Computed values

Q: What does rigid-ion Morse (force field) give for orthorhombic ZrMg₂O₄ in Imma?
A: The conventional cell volume is 336.4 Å³, the number of formula units Z is 4 and the volume per atom is 12.02 Å³.

Q: What does HSE06+D3 give for trigonal In₂Zn₃S₆ in P3m1?
A: The conventional cell volume is 229.6 Å³ and the number of formula units Z is 1.

Task: estimate the PET-MAD-S 1.6 (machine-learned potential) result for rhombohedral In₃B₂AsSb₄ in R3m.
Answer: conventional cell volume (hexagonal axes) 791.6 Å³ and number of formula units Z 3

Q: What does PET-OMat-S (machine-learned potential) give for cubic Zn₃Mo in Pm-3m?
A: The conventional cell volume (4 atoms) is 57.83 Å³.